At the r²SCAN+rVV10 level, NaCd4SbP2 (R-3m) shows a closest Cd–P contact distance of 2.58 Å, a closest Cd–Sb contact distance of 2.90 Å and a closest Na–P contact distance of 3.11 Å.

According to r2SCAN meta-GGA, CoSi/a-HfO2 (remark: a learned potential made the glass; this method failed a lab check: effective work function on HfO₂) has an eWF of 4.051 eV.

According to HSE06 hybrid DFT, MgNb4VO12 (P1) has a maximum absolute site-projected moment within V spheres of 2.07 μ_B.

According to r2SCAN meta-GGA, ordered W0.1875Mo0.8125 (#38) has an ε″ (interband, 0.5 eV) of 17, an ε″ (interband, 0.75 eV) of 21, an ε″ (interband, 1 eV) of 20, an ε″ (interband, 1.25 eV) of 18, an ε″ (interband, 1.5 eV) of 21 and an ε″ (interband, 2 eV) of 31.

At the r²SCAN+rVV10 level, BaSbP (P21/m) shows a spectral width of the hyperbolic regime of 0.22 eV and an average interband contribution to Im(ε) in the 800–2500 nm range of 16.

According to r2SCAN meta-GGA, intermetallic Ru2InSn (#123) has a λ_dip (reflectance) of 440 nm and a reflectance at the dip minimum of 37 %.

At the PET-OMat-S (machine-learned potential) level, C15 NbCr2 (#227) (-1.6% axial strain in the [001] direction) shows a lowest ω_opt(Γ) (< 0 if imaginary) of 188.1 1/cm.

At the r²SCAN with spin–orbit coupling level, intermetallic Ni5Rh2Cu (#139) shows a copper orbital moment m_orb for S ∥ c of 0.002 μ_B and a Cu orbital moment for magnetization along the a axis of 0.002 μ_B.

According to DD-RSH-CAM, an interstitial H atom (H_i) in zinc tungsten nitride (ZnWN2) (#194) has a (0/+) level relative to the valence band maximum of 0.84 eV and a donor ionization energy (0/+) of 0.00 eV.

At the r2SCAN meta-GGA level, calcium palladium silver arsenide (Ca2Pd3AgAs4) (#115) shows a worst-axis ρ_0λ of 47.3 ×10⁻¹⁶ Ω m².

At the r2SCAN meta-GGA level, the (001) facet of monoclinic Cu6Sn5 shows a surface energy of 0.86 J/m2.

According to PET-OMat-S (machine-learned potential), Ga3NPSb (P3m1) (+1.5% shear strain between [0001] and [11-20]) has a lowest ω_opt(Γ) (< 0 if imaginary) of 44.66 1/cm.

Measurements on BaFeSi4O10 (P4/ncc) find a bulk modulus of 62 GPa (gillespite I (tetragonal), single crystal, isothermal, static compression). According to r²SCAN+rVV10, Reuss's bound, as under hydrostatic pressure, BaFeSi4O10 (P4/ncc) has a bulk modulus of 86 GPa.

According to r²SCAN+rVV10, O1 Po1 Zr1 (#129) has an average QTAIM charge of Zr of 2.21 e, an average QTAIM charge of Po of -0.85 e and an average QTAIM charge of O of -1.36 e.

At the r²SCAN+rVV10 level, the (001) facet of calcium aluminum phosphide (Ca3Al2P4) (#15) shows a surface energy of 0.92 J/m2.

According to r2SCAN meta-GGA, intermetallic TaIrAl (#107) has an atomic volume of 15.2 Å³/atom.